Simulation summary

PET-MAD-S 1.6 (machine-learned potential) predicts that MoNa₄N₂SO (space group P1, triclinic) has a unit cell volume of 314.2 Å³ and a number of atoms in the cell of 18. PBE+D3 gives 2H-tin disulfide (space group P3̄m1, trigonal) a unit cell volume (3 atoms) of 67.68 Å³. r²SCAN gives Zn₂Pd₂Sr (space group I4/mmm, tetragonal) a unit cell volume (10 atoms) of 198.8 Å³. PET-OMat-S (machine-learned potential) gives Nb₃WSi₃Ge (space group Pm, monoclinic) a unit cell volume (8 atoms) of 130.5 Å³. MACE-MPA-0 (machine-learned potential) predicts that AgInTe₂ (silver indium telluride) (space group Amm2, orthorhombic) has a unit cell volume (32 atoms) of 1127 Å³. PET-MAD-S 1.6 (machine-learned potential) gives TlLa₂RbSe₄ (space group P6̄m2, hexagonal) a unit cell volume of 266.4 Å³ and a number of atoms in the cell of 8. r²SCAN gives Al₂BPAs₂ (space group P3m1, trigonal) a unit cell volume of 114.9 Å³, a number of atoms in the cell of 6 and a volume per atom of 19.14 Å³. PET-MAD-S 1.6 (machine-learned potential) predicts that W₂Ca₃N₆ (space group I4/mmm, tetragonal) has a unit cell volume (Z = 2) of 295.6 Å³ and a volume per atom of 13.44 Å³. SevenNet-l3i5 (machine-learned potential) predicts that PbTi₂Sr₃O₉ (space group P4/mmm, tetragonal) has a unit cell volume (Z = 1) of 200.5 Å³. PET-OMat-S+D3(BJ) (machine-learned potential) predicts that RuO₄ (ruthenium tetroxide) (space group C2/c, monoclinic) has a unit cell volume (Z = 4) of 313.1 Å³. r²SCAN predicts that perovskite-type Rh₃YB (space group Pm3̄m, cubic) has a unit cell volume of 72.79 Å³ and a number of formula units Z of 1. MACE-MPA-0 (machine-learned potential) gives SnIn₃Pd₂Cu₂ (space group Pmm2, orthorhombic) a unit cell volume of 150.3 Å³ and a number of atoms in the cell of 8. r²SCAN gives CN (space group Pnnm, orthorhombic) a unit cell volume of 49.34 Å³ and a number of formula units Z of 4. r²SCAN predicts that CaCuSn (space group P63/mmc) has a unit cell volume (6 atoms) of 135.3 Å³. r²SCAN+rVV10 predicts that hexagonal gadolinium chloride has a unit cell volume of 191.4 Å³ and a number of formula units Z of 2. r²SCAN predicts that Sc₃SiN (space group P4/mbm, tetragonal) has a unit cell volume (10 atoms) of 162.9 Å³ and a volume per atom of 16.29 Å³. r²SCAN gives Al₄Ag₅ (space group P1̄, triclinic) a unit cell volume (Z = 1) of 147.6 Å³. PET-MAD-S 1.6 (machine-learned potential) predicts that SnW₂TiS₈ (space group C2/m, monoclinic) has a unit cell volume (Z = 2) of 493.0 Å³. GGA-PBEsol predicts that NbTiBa₂O₆ (space group P3̄m1, trigonal) has a unit cell volume of 147.8 Å³ and a number of atoms in the cell of 10. r²SCAN predicts that TiW₄C₅ (space group Amm2, orthorhombic) has a unit cell volume of 209.3 Å³, a number of atoms in the cell of 20 and a volume per atom of 10.47 Å³. GGA-PBEsol predicts that vacancy-ordered double perovskite cesium tin(IV) chloride has a unit cell volume of 1119 Å³ and a number of formula units Z of 4. PET-OMat-S (machine-learned potential) predicts that β′-RuNb has a unit cell volume of 32.21 Å³ and a number of formula units Z of 1. r²SCAN predicts that Mg₂SrBaS₄ (space group Cm, monoclinic) has a unit cell volume of 402.7 Å³ and a number of formula units Z of 2. HSE predicts that Ba₂C₂Te (space group C2/m, monoclinic) has a unit cell volume of 312.8 Å³, a number of formula units Z of 2 and a volume per atom of 31.28 Å³. r²SCAN+rVV10 gives NaFeWO5 (space group P212121) a unit cell volume (32 atoms) of 425.6 Å³. r²SCAN predicts that Nb₅Si₃ (pentaniobium trisilicide) (space group I4/mcm, tetragonal) has a unit cell volume (Z = 4) of 515.2 Å³ and a volume per atom of 16.10 Å³. GGA-PBEsol gives VWGeSi3 (space group Amm2) a unit cell volume (Z = 2) of 161.4 Å³. r²SCAN predicts that PbV₂O₆ (lead metavanadate) (space group P3̄1m, trigonal) has a unit cell volume (Z = 1) of 113.8 Å³ and a volume per atom of 12.64 Å³. GGA-PBEsol gives RbNbO₃ (rubidium niobate) (space group R3m, rhombohedral) a unit cell volume (hexagonal axes) of 201.1 Å³ and a number of formula units Z of 3. GGA-PBEsol gives Nb₂Ta₂CN₃ (space group Cm, monoclinic) a unit cell volume of 208.4 Å³ and a number of atoms in the cell of 16. GGA-PBEsol predicts that Sn2RuTaO6 (space group Fm-3m) has a unit cell volume of 499.0 Å³ and a number of atoms in the cell of 40. r²SCAN gives KFeZnAs2 (space group I-4m2) a unit cell volume (Z = 2) of 226.4 Å³.